NbIr3 in P63/mmc was studied in PET-OMat-S (machine-learned potential), where its cell volume V (8 atoms) equals 121.5 Å³ and its volume per atom equals 15.19 Å³.

Within PBEsol, Ta₅Ir₄Pd in P4/mmm, No. 123 is found to have a cell volume V of 156.7 Å³ and a number of formula units Z of 1.

Within Tersoff (force field), ordered Ge₀.₂₅Si₀.₇₅ in Pm, No. 6 is found to have a cell volume V of 247.7 Å³ and a number of atoms in the cell of 12.

Within PET-OMat-S (machine-learned potential), TiSnS₂Te₂ in C2, No. 5 is found to have a cell volume V (Z = 2) of 469.6 Å³ and a volume per atom of 39.13 Å³.

Within r2SCAN, ZrVCoSi₂ in I4̄m2, No. 119 is found to have a cell volume V (Z = 2) of 147.4 Å³ and a volume per atom of 14.74 Å³.

SnPbSeTe in R3m, No. 160 was studied in rVV10, where its cell volume V (hexagonal axes, 12 atoms) equals 385.0 Å³.

FeCu2PdN in P4/mmm was studied in SevenNet-l3i5 (machine-learned potential), where its cell volume V equals 55.05 Å³ and its number of formula units Z equals 1.

Within PET-MAD-S 1.6+D3(BJ) (machine-learned potential), Al2AsP in P-4m2 is found to have a cell volume V of 85.54 Å³ and a number of atoms in the cell of 4.